formula	symmetry	system	method	result
Ca2Ag3In	Cm	-	GAM	volume 26.6 Å³/atom
triclinic C15H11F2NO	P-1, triclinic	-	r²SCAN+rVV10	formation energy -0.21 eV/atom
Co(SCN)2	C2/m	(001) surface	the study of adsorption in HSE06 (starting from r²SCAN+rVV10's structures)	adsorption energy of CO by HSE06 0.00 eV
tetragonal Au2Ba5Sn	I4/mcm, tetragonal	-	r²SCAN	states at the Fermi level 0.76 per eV per atom